Simulation summary

Crystal  Space group  Theory  Remark  Result
hexagonal Be2SiC2  P63mc  r2SCANh  -  net magnetic moment 0.00 μB/formula unit
rhombohedral KFe(SeO3)2  R-3  r2SCAN+U  -  total spin moment per formula unit 0.00 μB
monoclinic Bi7Cu8Ga(P2Se6)8  C2  HSE06+D3  -  total spin moment 0.00 μB/formula unit
rhombohedral Rh2MnSi  R-3m  r²SCAN  -  total spin moment 0.00 μB per formula unit
trigonal V10Si6B  P-31m  r²SCAN  -  net moment 0.00 μB/formula unit
monoclinic In2NbO5  Cm  r²SCAN  -  total spin moment 0.00 μB/formula unit
CaCoC  P42/mmc  r²SCAN  -  net magnetic moment 0.00 μB/formula unit
triclinic Tl2Cr2As2O7  P1  PBE+U  another spin order may be lower  net magnetic moment 6.01 μB/formula unit
hexagonal HoErOs4  P63mc  r2SCAN+rVV10  4f moments left out  total magnetic moment 0.00 μB per formula unit
hexagonal La5Ge3As  P63/mcm  GGA-PBE  -  net moment per formula unit 0.00 μB
AuGaSiF6  P1  r²SCAN  -  total spin moment 0.00 μB per formula unit
triclinic CuHf3V8O24  P-1  HSE  -  magnetic moment 0.00 μB per formula unit
trigonal Ta2SbS4  P-3m1  r2SCAN+rVV10  -  net moment per formula unit 0.00 μB
trigonal CoPdNi  P3m1  GGA-PBEsol  another spin order may be lower  magnetic moment 2.78 μB per formula unit
FeO  C2/c  HSE  -  magnetic moment 0.00 μB per formula unit
cubic HfTiTc2  Fm-3m  r²SCAN  -  total spin moment 0.00 μB/formula unit